Formula, Space group, Method, Remark, Result
AuPd4Ti3, "Pmma, #51", r²SCAN, -, volume of the conventional unit cell (16 atoms) 247.7 Å³; volume per atom 15.48 Å³
Fe4TiSi3, "Im-3m, #229", r²SCAN, -, volume of the conventional unit cell 171.0 Å³; number of atoms in the cell 16
SnZrSe4, "Cmmm, #65", r²SCAN, -, volume of the conventional unit cell 325.0 Å³; number of formula units Z 2
Rh2Mn2Ca2AsP3, "C2, #5", PET-OMat-S (machine-learned potential), -, volume of the conventional unit cell 323.3 Å³; number of formula units Z 2
MoSi2, P6222, r2SCANh, -, volume of the conventional unit cell 237.8 Å³; number of formula units Z 6
IrTe6Cl3, "R-3c, #167", r2SCAN+rVV10, -, "volume of the conventional unit cell (hexagonal axes, Z = 6) 1748 Å³"
Rh2S, "Fm-3m, #225", PBEsol, -, volume of the conventional unit cell 168.2 Å³; number of atoms in the cell 12
antiperovskite AlTi3N, -, r²SCAN, -, volume of the conventional unit cell (Z = 1) 69.50 Å³; volume per atom 13.90 Å³
3R-molybdenum disulfide, -, PET-OMat-S+D3(BJ) (machine-learned potential), -, "volume of the conventional unit cell (hexagonal axes, Z = 3) 157.1 Å³"
Al4Hf12C9, "C2/m, #12", r²SCAN, -, volume of the conventional unit cell 709.0 Å³; number of atoms in the cell 50
Pb2HgCa4, "R-3m, #166", PET-MAD-S 1.6 (machine-learned potential), -, "volume of the conventional unit cell (hexagonal axes, Z = 3) 673.0 Å³"
NiCuF6, R-3, MACE-MPA-0 (machine-learned potential), -, "volume of the conventional unit cell (hexagonal axes, Z = 3) 296.3 Å³"
Ca2IrB, R3m, PBEsol, -, volume of the conventional unit cell (hexagonal axes) 264.9 Å³; number of formula units Z 3; volume per atom 22.08 Å³
elpasolite Cs2NaYBr6, Fm-3m, r2SCAN+rVV10, -, volume of the conventional unit cell 1409 Å³; number of atoms in the cell 40
C13H12N2O2, "P-1, #2", r2SCAN+D3(BJ), -, volume of the conventional unit cell (58 atoms) 534.2 Å³
Th2N2Te, I4/mmm, r2SCAN+rVV10, -, volume of the conventional unit cell 218.6 Å³; number of formula units Z 2
Al2Ba3Si2, "Immm, #71", PBE, -, volume of the conventional unit cell (14 atoms) 442.6 Å³
Cr2VSi6, "I4/mmm, #139", PBE, -, volume of the conventional unit cell 219.8 Å³; number of atoms in the cell 18
ZrRuZnSn, F-43m, r2SCAN+rVV10, -, volume of the conventional unit cell 271.7 Å³; number of formula units Z 4; volume per atom 16.98 Å³
copper indium telluride (CuInTe2), "P212121, #19", r2SCAN+rVV10, -, volume of the conventional unit cell (Z = 4) 473.6 Å³
Zn3AuBa, "I4mm, #107", HISS, doubtful: it relaxed to a cell whose proportions differ from the given one's by over 8%, volume of the conventional unit cell 229.2 Å³; number of formula units Z 2
SrCaCu2, Fm-3m, r2SCAN+SOC, -, volume of the conventional unit cell 388.2 Å³; number of atoms in the cell 16
ZnHgSe2, "P-3m1, #164", r2SCAN+D3(BJ), -, volume of the conventional unit cell 205.6 Å³; number of formula units Z 2
NH4GaBr4, "Pnma, #62", r²SCAN, -, volume of the conventional unit cell 912.0 Å³; number of formula units Z 4